DFT results

* BaSi₆ON₈ (Imm2), V_Ba: r2SCAN with HSE06 band edges emission bandwidth at 300 K for electron capture by a center of charge -1 0.70 eV
* BaSm₂S₄ (Pnma): r2SCAN+rVV10 electron effective mass 0.55 mₑ
* Zr₂Fe₂Al (Cmmm): r²SCAN elastic shear modulus 55.2 GPa, modulus of elasticity 143 GPa, Poisson's coefficient ν 0.30, ρ 6.23 g cm⁻³, hydrostatic bulk modulus 118 GPa, A^U 1.5
* Ti₅Si₃ on top of GaSb(001): r2SCAN with HSE06 band edges (remark: this method failed a lab check: a barrier's change between two contacts on one III–V crystal; this method failed a lab check: a barrier's change between two nitrides or other such compounds on Si or Ge) Ec − EF at the interface 0.45 eV, EF − Ev at the interface 0.09 eV